Computed values

orthorhombic BaNH11B2 (No. 62); DFT-r2SCAN (remark: without LO-TO splitting); highest-frequency Γ mode without LO–TO splitting 3573 cm-1
monoclinic BiBaBSe4 (No. 11); r2SCAN+rVV10 (remark: has imaginary modes; without LO-TO splitting); highest-frequency Γ mode without LO–TO splitting 580 cm-1
monoclinic W2InScN6 (No. 6), -1% (100) biaxial strain; SevenNet-0 (machine-learned potential) (remark: without LO-TO splitting); highest-frequency Γ mode without LO–TO splitting 833 cm-1
Sc2SiGe (Amm2), +2.25% shear strain between [010] and [001]; PET-OMAD-S (machine-learned potential) (remark: without LO-TO splitting); highest-frequency Γ mode without LO–TO splitting 340 cm-1
orthorhombic NbZr2HfN4 (No. 47); DFT-PBEsol (remark: without LO-TO splitting); highest-frequency Γ mode without LO–TO splitting 563 cm-1
W5Si3 (I4/mcm); DFT-r2SCAN (remark: without LO-TO splitting); highest-frequency Γ mode without LO–TO splitting 473 cm-1
cubic AlGa3Sb4 (No. 215); r2SCAN+rVV10 (remark: without LO-TO splitting); highest-frequency Γ mode without LO–TO splitting 320 cm-1
Sr(BF4)3 (P63/m); DFT-r2SCAN (remark: without LO-TO splitting); highest-frequency Γ mode without LO–TO splitting 1020 cm-1
cubic Mn4ZrHf (No. 216), +1% [110] uniaxial strain, lateral dimensions fixed; PET-OMat-S (machine-learned potential) (remark: without LO-TO splitting); highest-frequency Γ mode without LO–TO splitting 306 cm-1
tetragonal Tl2AgAsTe2 (No. 119); PET-MAD-S 1.6 (machine-learned potential) (remark: without LO-TO splitting); highest-frequency Γ mode without LO–TO splitting 177 cm-1
tetragonal PdNiTi2La (No. 107); MACE-MPA-0 (machine-learned potential) (remark: without LO-TO splitting); highest-frequency Γ mode without LO–TO splitting 210 cm-1
hexagonal SnTaSe2 (No. 187), -0.75% uniaxial strain parallel to [1-100]; DFT-HSE06 (remark: without LO-TO splitting); highest-frequency Γ mode without LO–TO splitting 291 cm-1
tetragonal Tl2AsBi (No. 122); DFT-r2SCAN (remark: without LO-TO splitting); highest-frequency Γ mode without LO–TO splitting 175 cm-1
monoclinic Ru2Y3Ge4 (No. 12); PET-MAD-S 1.6 (machine-learned potential) (remark: without LO-TO splitting); highest-frequency Γ mode without LO–TO splitting 274 cm-1
trigonal ZnCo2Ge2 (No. 164), fixed Co2SiGe2 cell; DFT-HSE06 (remark: without LO-TO splitting); highest-frequency Γ mode without LO–TO splitting 294 cm-1
monoclinic AlIn3N3As (No. 8), fixed Ga3AlN3As cell; DFT-r2SCAN (remark: without LO-TO splitting); highest-frequency Γ mode without LO–TO splitting 887 cm-1
hexagonal Y2Cl3I3 (No. 174); DFT-PBEsol (remark: without LO-TO splitting); highest-frequency Γ mode without LO–TO splitting 245 cm-1
SrNi2P4 (Fddd); DFT-r2SCAN (remark: without LO-TO splitting); highest-frequency Γ mode without LO–TO splitting 447 cm-1
trigonal Zn2CdSeTe2 (No. 156); DFT-PBEsol (remark: without LO-TO splitting); highest-frequency Γ mode without LO–TO splitting 196 cm-1
BeHgZnSe3 (Imm2); DFT-PBEsol (remark: without LO-TO splitting); highest-frequency Γ mode without LO–TO splitting 486 cm-1
rhombohedral WCaF6 (No. 148); r2SCAN+U (remark: without LO-TO splitting); highest-frequency Γ mode without LO–TO splitting 638 cm-1
rhombohedral CaHfB2O6 (No. 148); DFT-r2SCAN (remark: without LO-TO splitting); highest-frequency Γ mode without LO–TO splitting 1252 cm-1
Pb2MnWO6 (Fm-3m); CHGNet 0.3.0 (machine-learned potential) (remark: without LO-TO splitting); highest-frequency Γ mode without LO–TO splitting 810 cm-1
tetragonal Ca2Sr2Sb2S (No. 139), fixed Sr2Ca2Bi2S cell; DFT-PBEsol (remark: without LO-TO splitting); highest-frequency Γ mode without LO–TO splitting 398 cm-1
orthorhombic InB3P2As2 (No. 38); HSE12s (remark: without LO-TO splitting); highest-frequency Γ mode without LO–TO splitting 731 cm-1
monoclinic Sn2Zn2SbAs3 (No. 5); r2SCAN+rVV10 (remark: without LO-TO splitting); highest-frequency Γ mode without LO–TO splitting 237 cm-1
monoclinic Ni2Mo3 (No. 12); DFT-r2SCAN (remark: without LO-TO splitting); highest-frequency Γ mode without LO–TO splitting 273 cm-1
orthorhombic AlGaP2 (No. 26); DFT-PBEsol (remark: without LO-TO splitting); highest-frequency Γ mode without LO–TO splitting 434 cm-1
BaFe2C2 (I4/mmm), +3% biaxial strain in the (001) plane, other dimensions held; SOGGA (remark: without LO-TO splitting); highest-frequency Γ mode without LO–TO splitting 600 cm-1
δ-Al3Pd2, at a pressure of 3 GPa; MEAM (force field) (remark: without LO-TO splitting); highest-frequency Γ mode without LO–TO splitting 336 cm-1
monoclinic CsSnCl3 (P21/c); r2SCAN+rVV10 (remark: without LO-TO splitting); highest-frequency Γ mode without LO–TO splitting 279 cm-1
Al5N2As3 (I-4m2); DFT-PBEsol (remark: without LO-TO splitting); highest-frequency Γ mode without LO–TO splitting 584 cm-1